Computed values

compound  symmetry  case  functional  remark  result
orthorhombic Al2Mo3O12  -  substitutional Cl on the O site (ClO), 8d: 0.17, 0.14, 0.19  r²SCAN with HSE06 band edges  further charges may be stable  emission width at 300 K (hole capture at charge 0) 0.73 eV
Ba2GaNbO6  Fm-3m  O vacancy  r²SCAN with HSE06 band edges  -  emission width at 300 K (hole capture at charge +1) 0.62 eV
Ca2Ta2O7  C2/m  Nd on Ca's site  r²SCAN with HSE06 band edges  -  emission width at 300 K (hole capture at charge 0) 0.71 eV
Ga2Se4Zn  P-42m  Zn-on-Ga antisite defect (ZnGa)  r²SCAN with HSE06 band edges  further charges may be stable  emission width at 300 K (electron capture at charge 0) 0.34 eV
CdMg5O6  C2/m  substitutional Co on the Mg site (CoMg), 2a site at (0, 0, 0)  r²SCAN with HSE06 band edges  -  emission width at 300 K (electron capture at charge +2) 0.60 eV
CdCu2Se2SiTe2  Fmm2  substitutional P on the Si site (PSi)  r²SCAN+rVV10 with HSE06 band edges  -  emission width at 300 K (hole capture at charge 0) 0.24 eV
defect zinc-blende P4Si3  -  vacant P site (VP)  r²SCAN with HSE06 band edges  -  emission width at 300 K (electron capture at charge +1) 0.26 eV
Ruddlesden-Popper Ba2ZrO4  I4/mmm  K on Ba's site  r²SCAN with HSE06 band edges  -  emission width at 300 K (electron capture at charge 0) 0.63 eV
NaZnP  P4/nmm  P vacancy  r²SCAN with HSE06 band edges  further charges may be stable  emission width at 300 K (hole capture at charge 0) 0.31 eV
KNaO5SmTa  P4/nmm  substitutional Ni on the Ta site (NiTa)  r²SCAN with HSE06 band edges  further charges may be stable  emission width at 300 K (hole capture at charge -2) 0.65 eV
Cu2InO4Sc  P-3m1  substitutional N on the O site (NO), crystallographic site 2d, x/a = 1/3, y/b = 2/3, z/c = 0.41  r²SCAN with HSE06 band edges  further charges may be stable  emission width at 300 K (electron capture at charge 0) 0.40 eV
CdMg2O3  P-3m1  vacant O site (VO), crystallographic site 2d, x/a = 1/3, y/b = 2/3, z/c = 0.81  r²SCAN with HSE06 band edges  further charges may be stable  emission width at 300 K (hole capture at charge +1) 0.54 eV
FMgSbSr  P4/nmm  vacant F site (VF)  r²SCAN with HSE06 band edges  -  emission width at 300 K (hole capture at charge 0) 0.41 eV
alpha-As2Mg3  -  vacant Mg site (VMg)  r²SCAN with HSE06 band edges  -  emission width at 300 K (electron capture at charge -1) 0.31 eV
bridgmanite (MgO3Si)  Pnma  vacant Mg site (VMg)  r²SCAN with HSE06 band edges  further charges may be stable  emission width at 300 K (electron capture at charge -1) 0.88 eV
YAG (Y3Al5O12)  Ia-3d  Ta on Al's site, site 16a at 0 0 0  r²SCAN with HSE06 band edges  -  emission width at 300 K (hole capture at charge +1) 0.76 eV
baddeleyite O2Ti  -  substitutional vanadium on the Ti site  r²SCAN with HSE06 band edges  -  emission width at 300 K (hole capture at charge 0) 0.50 eV
beta-Ga2O3  C2/m  substitutional B on the Ga site (BGa), on the 4i (0.09, 0, 0.29) site  r²SCAN with HSE06 band edges  -  emission width at 300 K (electron capture at charge +1) 0.76 eV
B2Mg3O6  Pnnm  substitutional Cl on the O site (ClO), 8h site at (0.2, 0.7, 0.36)  r²SCAN with HSE06 band edges  -  emission width at 300 K (hole capture at charge -1) 1.14 eV
Mg2OSe  Pmmn  vacant O site (VO)  r²SCAN with HSE06 band edges  further charges may be stable  emission width at 300 K (hole capture at charge 0) 0.55 eV
O9Te4  R-3  substitutional N on the O site (NO), Wyckoff site 18f, x = 0.03, y = 0.77, z = 0.55  r²SCAN+rVV10 with HSE06 band edges  further charges may be stable  emission width at 300 K (electron capture at charge 0) 0.62 eV
B4C  Cm  substitutional P on the C site (PC), 2a site at (0.2, 0, 0.99)  r²SCAN with HSE06 band edges  -  emission width at 300 K (hole capture at charge -1) 0.58 eV
AsMgPSi  Cc  vacant P site (VP)  r²SCAN with HSE06 band edges  further charges may be stable  emission width at 300 K (hole capture at charge 0) 0.28 eV
zinc-blende CSi  -  substitutional Sn on the C site (SnC)  r²SCAN with HSE06 band edges  -  emission width at 300 K (hole capture at charge 0) 0.39 eV